DFT results

InGeTe3 (space group No. 162) by r2SCAN+rVV10 => energy per unit area required to peel a layer from the bulk 16.7 meV/Å², per-atom exfoliation energy 74 meV/atom, monolayer ionization energy 5.54 eV, monolayer electron affinity 4.22 eV
BeAg2SiS4 (space group No. 82), at 300 K by r2SCAN => median free path of the heat carriers 8.2 nm, median group velocity of heat-carrying phonons 1.6 km s⁻¹, median phonon lifetime (heat-carrying modes) 7.0 ps